CaEu2Zn2Ga (space group I4mm)
functional: PBEsol+U
density of electronic states g(E) within roughly 0.4 eV on either side of the Fermi level: 0.629 states/eV per atom
spin polarization near E_F: 5.02 %
maximum spin magnetic moment on a single atom: 6.756 μ_B

KPrS2 (space group R-3m), Bi_{Pr} defect, 1 out of 7
functional: r2SCAN+SOC
remark: doubtful: the cells may be in different spin or electronic states, so their differences needn't come from the stated change
density of electronic states g(E) within roughly 0.4 eV on either side of the Fermi level: 0.154 states/eV per atom

Ca2RhPdN (space group P4/mmm), neutral Pd vacancy, 40-atom cell
functional: optPBE-vdW
remark: doubtful: the average over energy may be far from the value at the Fermi level itself, and can even change the other way
density of electronic states g(E) within roughly 0.4 eV on either side of the Fermi level: 0.429 states/eV per atom

ZrSi2 (space group C2/c), In_{Si} defect (next to 4 Si and 4 Zr), 1 out of 20
functional: hybrid DFT (HSE06)
density of electronic states g(E) within roughly 0.4 eV on either side of the Fermi level: 0.171 states/eV per atom

Cd3SnSe4 (space group P4/mmm)
functional: r2SCAN+rVV10
density of electronic states g(E) within roughly 0.4 eV on either side of the Fermi level: 0.137 states/eV per atom

CrPt7 (space group Fm-3m), Fe substituting for Pt (next to 12 Pt), 14.3% Fe
functional: hybrid DFT (HSE06)
density of electronic states g(E) within roughly 0.4 eV on either side of the Fermi level: 0.528 states/eV per atom
spin polarization near E_F: 27.67 %
total spin magnetic moment of the cell: 9.704 μ_B
maximum spin magnetic moment on a single atom: 3.818 μ_B

Al5InAs6 (space group P-31m), uniaxial strain ∥ [1-100]: -1%
functional: BEEF-vdW
density of electronic states g(E) within roughly 0.4 eV on either side of the Fermi level: 0.338 states/eV per atom
energy difference ΔE with respect to the unstrained lattice: 0.314 meV atom⁻¹
σ (uniaxial, tension positive): -0.645 GPa

HfNb3Co8Al4 (space group Pm-3m)
functional: rMS-RPBEl
density of electronic states g(E) within roughly 0.4 eV on either side of the Fermi level: 0.311 states/eV per atom
spin polarization near E_F: 95.81 %
maximum spin magnetic moment on a single atom: 1.012 μ_B